First-principles data

We ran r2SCAN+rVV10 on orthorhombic Cu3Sn(001) deposited on tetragonal NbP(001) and found that its shortest interatomic distance across the interface is 2.52 Å. We ran r2SCAN+rVV10 on rhombohedral NiS(11-20) deposited on cubic Li2Te(110), lattice match 2 and found that its shortest interatomic distance across the interface is 2.36 Å and its interface dipole potential is 1.36 eV. When hexagonal NiSb(0001) deposited on orthorhombic YAlO3(110) is calculated with r2SCAN+rVV10, the shortest interatomic distance across the interface is 1.84 Å and the interface dipole potential is 1.25 eV. When tetragonal RuO2(110) deposited on orthorhombic Rb2ZnCl4(010) is calculated with r2SCAN+rVV10, the shortest interatomic distance across the interface is 1.91 Å and the interface dipole potential is 0.28 eV. We ran r2SCAN+rVV10 on cubic Cu(110) deposited on hexagonal AlN(11-20) and found that its shortest interatomic distance across the interface is 2.00 Å and its interface dipole potential is 0.354 eV. When trigonal Co2AlSi2(01-11) deposited on tetragonal InGaP2(100) [zincblende (110)] is calculated with r2SCAN+rVV10, the shortest interatomic distance across the interface is 2.30 Å and the interface dipole potential is 0.06 eV. We ran r2SCAN+rVV10 on Pm-3m ScPd3(110) on Pnma MoO3(100) and found that its shortest interatomic distance across the interface is 2.06 Å and its interface dipole potential is -2.86 eV. When I4/mcm Mo2B(211) on F-43m CuI(110) is calculated with r2SCAN+rVV10, the shortest interatomic distance across the interface is 2.04 Å and the interface dipole potential is 0.58 eV. When Pm-3m FeCo(110) on F-43m ZnSe(110) is calculated with r2SCAN+rVV10, the shortest interatomic distance across the interface is 2.33 Å and the interface dipole potential is 0.827 eV. We ran r2SCAN+rVV10 on tetragonal Zr3GeO8(001) deposited on cubic Ca2Ta2O7(100) and found that its shortest interatomic distance across the interface is 2.00 Å and its interface dipole potential is -0.96 eV. When R-3c Zr3O(0001) on C2/c Ta2O5(100) is calculated with r2SCAN+rVV10, the shortest interatomic distance across the interface is 2.09 Å and the interface dipole potential is 0.07 eV. When hexagonal Dy(0001) deposited on cubic GaSb(110) is calculated with r2SCAN+rVV10, the shortest interatomic distance across the interface is 2.84 Å and the interface dipole potential is -0.87 eV. We ran r2SCAN+rVV10 on tetragonal Ta2Se(001) deposited on cubic C(100) and found that its shortest interatomic distance across the interface is 1.95 Å. We ran r2SCAN+rVV10 on cubic ScNi2(100) deposited on SiO2(001) (I-42d) and found that its shortest interatomic distance across the interface is 2.02 Å and its interface dipole potential is -2.41 eV. When hexagonal Ti2AlN(0001) deposited on cubic Si(111) is calculated with r2SCAN+rVV10, the shortest interatomic distance across the interface is 2.47 Å. When monoclinic Pt6Si5(001) deposited on orthorhombic AlGaN2(010) [wurtzite (10-10)] is calculated with r2SCAN+rVV10, the shortest interatomic distance across the interface is 1.82 Å and the interface dipole potential is 0.79 eV. We ran r2SCAN+rVV10 on rhombohedral LiCoO2(10-14) deposited on cubic C(100) and found that its shortest interatomic distance across the interface is 1.40 Å. We ran r2SCAN+rVV10 on cubic TmIn3(100) deposited on orthorhombic SrCO3(101) and found that its shortest interatomic distance across the interface is 2.23 Å and its interface dipole potential is 2.14 eV. We ran r2SCAN+rVV10 on HfO2(110) (Pca2_1) deposited on SiO2(100) (I-42d), lattice match 2 and found that its shortest interatomic distance across the interface is 1.62 Å. When cubic NbO(100) deposited on tetragonal NdOCl(001) is calculated with r2SCAN+rVV10, the shortest interatomic distance across the interface is 2.75 Å and the interface dipole potential is 0.42 eV. When tetragonal TaP(001) deposited on hexagonal VB2(10-12) is calculated with r2SCAN+rVV10, the shortest interatomic distance across the interface is 2.22 Å and the work function difference (TaP minus VB2) is 0.65 eV. We ran r2SCAN+rVV10 on tetragonal NbAs(001) deposited on tetragonal Ni2B(110) and found that its shortest interatomic distance across the interface is 2.30 Å. We ran r2SCAN+rVV10 on cubic ScB12(110) deposited on cubic Rb2SnCl6(110) and found that its shortest interatomic distance across the interface is 1.82 Å and its interface dipole potential is 0.56 eV. We ran r2SCAN+rVV10 on cubic Y3Al5O12(110) deposited on cubic CdS(110) and found that its shortest interatomic distance across the interface is 2.09 Å.